Simulation summary

We ran r²SCAN on tetragonal Nb<sub>4</sub>W<sub>5</sub>Mo(110) (P4/mmm) (9.0 Å film) and found that its surface energy is 2.98 J/m^2. We ran GGA-PBEsol on hexagonal Hf<sub>2</sub>Bi(0001) (P6<sub>3</sub>/mmc) and found that its surface energy is 1.08 J/m^2. We ran r²SCAN on cubic NbIrCuAl(110) (F-43m) (8.7 Å film) and found that its surface energy is 2.09 J/m^2. When the (11-1) surface of BiFeO3 (Cc) is calculated with r2SCAN+U, the surface energy is 0.74 J/m^2. When cubic Ge<sub>3</sub>N<sub>4</sub>(321) (I-43d) is calculated with r²SCAN, the surface energy is 2.08 J/m^2. When the (100) surface of Na7VO6 (Pna21) is calculated with r²SCAN (remark: perhaps lowered by a distortion), the surface energy is 0.43 J/m^2. We ran vdW-DF-cx on orthorhombic Cu<sub>2</sub>SiS<sub>2</sub>Se(010) (Imm2) (5.5 Å film) (remark: doubtful: it includes the strain energy of another functional's geometry) and found that its surface energy is 0.58 J/m^2. We ran r²SCAN on rhombohedral Zr<sub>2</sub>Fe<sub>3</sub>Co(01-12) (R-3m) and found that its surface energy is 2.45 J/m^2.